NaScTe2 [P-3m1]
functional: r2SCAN
electron effective mass: 0.80 m₀

MgCd4O5 [I-4]
functional: r2SCAN
electron effective mass: 0.15 m₀

TlPO2F2 [Cmcm]
functional: r²SCAN+rVV10
electron effective mass: 0.65 m₀

C₆H₂₂N₂O₆P₂ [P2₁/c]
functional: rVV10
electron effective mass: 1.42 m₀

Na₂MgMoO₄ (sodium magnesium molybdenum oxide) [P2/m]
functional: r²SCAN+U
electron effective mass: 5.50 m₀

Ga₄GeSb₂Se [I-42m]
functional: HSE06
electron effective mass: 0.04 m₀

Cl₅FRb₂Tc [I4mm]
functional: r²SCAN+rVV10
electron effective mass: 28.00 m₀

Li₂CuTaSe₄ (lithium copper tantalum selenide) [P-42m]
functional: r²SCAN+rVV10
electron effective mass: 0.92 m₀

CN₄Si₂ [Aea2], uniaxial strain ∥ [010]: -0.5%
functional: r²SCAN+rVV10
remark: doubtful: the result may have an error that comes from the set-up or the analysis
electron effective mass: 1.05 m₀

CuF₈H₂Sr [P-1]
functional: r2SCAN
electron effective mass: 27.00 m₀

Eu₃SnI₈ (europium tin iodide) [R-3m]
functional: r²SCAN+rVV10
electron effective mass: 0.45 m₀

SbSe₂ [Cm]
functional: r²SCAN+rVV10
electron effective mass: 0.21 m₀